Calculated properties

r2SCAN+rVV10 predicts that Mg7Tl5 (#12) has a magnetic moment per atom of 0.0 μ_B/atom. r2SCAN+rVV10 gives Tl2Pu2HfSe6 (#12) a magnetic moment per atom of 0.9 μ_B/atom.